First-principles data

crystal & space group & functional & remark & result \\
\hline
Lu2Na2B2TeO10 & P2_1/c, monoclinic & r2SCAN meta-GGA & - & energy above hull 0.0 meV/atom; cohesive energy 5.80 eV/atom; density 5.91 g/cm³; formation energy with spin-orbit coupling -2.623 eV/atom \\
Cu7Y4O16 & P-1, triclinic & r2SCAN meta-GGA & - & energy above hull 57 meV/atom; cohesive energy 5.16 eV/atom; density 5.85 g/cm³ \\
Rb2TbDyS4 & P2/m & r2SCAN+rVV10 & 4f levels left out & energy above hull 0.0 meV/atom; density 4.77 g/cm³ \\
PuErBa2O6 & C2/m, monoclinic & r2SCAN meta-GGA & 4f levels left out & energy above hull 0.0 meV/atom; density 8.09 g/cm³; net moment without 4f moments 0.00 μB per formula unit \\
ScTlSe2 & P6_3/mmc, hexagonal & r2SCAN+rVV10 & - & energy above hull 0.0 meV/atom; cohesive energy 4.45 eV/atom; density 6.61 g/cm³; formation energy with spin-orbit coupling -1.421 eV/atom \\
Bi2TeI & R-3m, rhombohedral & r2SCAN+rVV10 & - & energy above hull 20 meV/atom; cohesive energy 2.55 eV/atom; density 7.32 g/cm³; formation energy with spin-orbit coupling -0.247 eV/atom \\
LiTlTmCl5 & C2/c & r2SCAN+rVV10 & 4f levels left out & energy above hull 28 meV/atom; density 4.19 g/cm³; formation energy with spin-orbit coupling -2.156 eV/atom \\
CsKBeH4 & Cmcm & r2SCAN meta-GGA & - & energy above hull 46 meV/atom; cohesive energy 2.43 eV/atom; density 2.36 g/cm³ \\
VTlI3 & C2/c, monoclinic & r2SCAN+U+rVV10 & - & energy above hull 36 meV/atom; density 5.96 g/cm³; formation energy with spin-orbit coupling -0.672 eV/atom \\
Bi2AuRb5 & R-3m, rhombohedral & r2SCAN+rVV10 & - & energy above hull 0.0 meV/atom; cohesive energy 2.13 eV/atom; density 5.20 g/cm³; formation energy with spin-orbit coupling -0.487 eV/atom \\
C4H5N5O2 & P2_1/c, monoclinic & r2SCAN+rVV10 & - & energy above hull 227 meV/atom; cohesive energy 4.76 eV/atom; density 1.68 g/cm³ \\
C10H16N4O7Zn & P-1, triclinic & r2SCAN+rVV10 & - & energy above hull 89 meV/atom; cohesive energy 4.68 eV/atom; density 1.77 g/cm³ \\
CrFrF4 & P-62m, hexagonal & r2SCAN+U & - & energy above hull 0.0 meV/atom; density 5.41 g/cm³; formation energy with spin-orbit coupling -3.088 eV/atom \\
Ba4SrIr & C2/m & r2SCAN meta-GGA & - & energy above hull 77 meV/atom; cohesive energy 2.96 eV/atom; density 4.40 g/cm³; formation energy with spin-orbit coupling -0.099 eV/atom \\
RbInICl & R3m & r2SCAN+rVV10 & - & energy above hull 105 meV/atom; cohesive energy 2.86 eV/atom; density 3.88 g/cm³; formation energy with spin-orbit coupling -1.292 eV/atom \\
TaLi6RbO6 & R-3m, rhombohedral & r2SCAN meta-GGA & - & energy above hull 0.0 meV/atom; cohesive energy 4.89 eV/atom; density 4.73 g/cm³; formation energy with spin-orbit coupling -2.375 eV/atom \\
ThSrRb2Se4 & P2/m, monoclinic & r2SCAN+rVV10 & - & energy above hull 1 meV/atom; cohesive energy 4.56 eV/atom; density 5.01 g/cm³; formation energy with spin-orbit coupling -1.966 eV/atom \\
C12H10I3N2Sb & P-1, triclinic & r2SCAN+rVV10 & - & energy above hull 219 meV/atom; cohesive energy 4.77 eV/atom; density 2.77 g/cm³; formation energy with spin-orbit coupling -0.033 eV/atom \\
SrBi2S4 & Cmcm & r2SCAN+rVV10 & - & energy above hull 21 meV/atom; cohesive energy 3.79 eV/atom; density 5.78 g/cm³; formation energy with spin-orbit coupling -0.929 eV/atom \\
RbPH2Cl8 & P-1, triclinic & r2SCAN+rVV10 & - & energy above hull 23 meV/atom; cohesive energy 2.63 eV/atom; density 2.45 g/cm³ \\
NpSrRb2O4 & P2/m, monoclinic & r2SCAN+U & - & energy above hull 0.0 meV/atom; density 6.20 g/cm³ \\
CaBiS2Cl & C2/m & r2SCAN+rVV10 & - & energy above hull 21 meV/atom; cohesive energy 3.99 eV/atom; density 4.45 g/cm³; formation energy with spin-orbit coupling -1.483 eV/atom \\
ZnRb2PH & P2_1/m, monoclinic & r2SCAN+rVV10 & - & energy above hull 30 meV/atom; cohesive energy 2.27 eV/atom; density 3.38 g/cm³ \\
PtK2O2 & Immm, orthorhombic & r2SCAN meta-GGA & - & energy above hull 0.0 meV/atom; cohesive energy 3.82 eV/atom; density 6.18 g/cm³; formation energy with spin-orbit coupling -1.206 eV/atom \\